DFT results

## orthorhombic OsBr4 in Pbca, No. 61, (010)-oriented surface, terminated by Br over Br and Os, from the bulk band edges
r2SCAN+rVV10 results
conduction band minimum below the vacuum level: 5.98 eV

## YSc3Ag6 in Amm2
AM05 results
mean density of states in a window of roughly ±0.4 eV centred on E_F: 0.735 states/eV per atom

## AgNbO3/PbSnO3 on KTa0.5Nb0.5O3(001)
a dielectric-dependent hybrid with spin–orbit coupling results
valence-band offset (first layer minus the second layer): 0.321 eV
calculated band gap of the first layer: 2.24 eV
calculated band gap of the second layer: 3.18 eV

## Ti33.33O66.67 glass, rhenium-for-titanium substitution, mean over sites
r2SCAN results
remark: the same calculation in HSE06 failed its lab check; a learned potential made the glass
E(3+/2+) - E_VBM: 1.58 eV
E(2+/+) - E_VBM: 2.08 eV
E(+/0) - E_VBM: 2.43 eV
E(0/−) - E_VBM: 3.06 eV